FeTiN2 in #141 by r2SCAN => total spin moment per formula unit 0.00 μB
Zr5Sn3Sb in #63 by r2SCAN => total spin moment per formula unit 0.00 μB
K3FeTa2O9 in #164 by r²SCAN+U => total spin moment per formula unit 7.00 μB
NdSm2Ta3O12 in #13 by r2SCAN (remark: 4f moments left out) => total spin moment per formula unit 0.00 μB